Calculated properties

According to vdW-DF2, a monoclinic Au5Zn2Al2(001) slab in C2/m, No. 12 (d_slab = 20.7 Å) has a DOS within ~0.2 eV of E_F of 0.269 states/eV per atom.
At the r²SCAN level, hexagonal Nb4Ga3 in P6/mmm, No. 191 (uniaxial strain ε = +0.5% along [1-100]) shows a DOS within ~0.2 eV of E_F of 0.758 states/eV per atom, an energy difference ΔE with respect to the unstrained lattice of 0.229 meV per atom and a uniaxial stress (+ tensile, − compressive) of 0.931 GPa.
According to BLYP, orthorhombic WNi2 in Cmcm, No. 63 ((001) biaxial strain, ε = +2%) has a DOS within ~0.2 eV of E_F of 0.736 states/eV per atom.
According to BEEF-vdW, TaW2Ti2 in I4/mmm has a DOS within ~0.2 eV of E_F of 1.391 states/eV per atom.
At the optB88-vdW level, cubic Mn2CoSn in F-43m, No. 216 shows a DOS within ~0.2 eV of E_F of 1.441 states/eV per atom, a mean Fermi speed of 1.996 10⁵ m/s, a spin polarization near the Fermi level of -59.45 % and a max. atomic spin moment m_s of 3.134 Bohr magnetons.
According to WC, rhombohedral zinc silicon diarsenide in R3m, No. 160 ((11-20) biaxial strain, ε = -2%) has a DOS within ~0.2 eV of E_F of 0.138 states/eV per atom.
According to OFR2, tetragonal WPt4 in I4/m, No. 87 ((110) biaxial strain, ε = -1.2%) has a DOS within ~0.2 eV of E_F of 0.827 states/eV per atom.
According to mBEEF, trigonal Pd2AuNiSn4 in P-3m1, No. 164 has a DOS within ~0.2 eV of E_F of 0.432 states/eV per atom.
According to r²SCAN, tetragonal MoTi4C5 in I4/m, No. 87 has a DOS within ~0.2 eV of E_F of 0.283 states/eV per atom.
At the HSE level, hexagonal NiAg3 in P63/mmc, No. 194 shows a DOS within ~0.2 eV of E_F of 0.286 states/eV per atom.
At the r²SCAN level, tetragonal Au4In in I4/m, No. 87 shows a DOS within ~0.2 eV of E_F of 0.283 states/eV per atom.
At the HSE12s+SOC level, CaLaSe2 in R-3m shows a DOS within ~0.2 eV of E_F of 0.351 states/eV per atom and a mean Fermi speed of 6.464 10⁵ m/s.
At the rSCAN level, orthorhombic Sc3Se2S in Immm, No. 71 (uniaxial strain ε = +1% along [001]) shows a DOS within ~0.2 eV of E_F of 0.517 states/eV per atom.
At the r2SCAN-L level, orthorhombic Zr3Zn in Pmmm, No. 47 shows a DOS within ~0.2 eV of E_F of 1.136 states/eV per atom.
According to DFT-LDA, a sheet of PbZnSe2 (two layers, parallel, Se over a hollow) has a DOS within ~0.2 eV of E_F of 0.389 states/eV per atom.
At the BEEF-vdW level, ZrVS3Se in Pm shows a DOS within ~0.2 eV of E_F of 0.518 states/eV per atom, a spin polarization near the Fermi level of 89.89 % and a max. atomic spin moment m_s of 1.128 Bohr magnetons.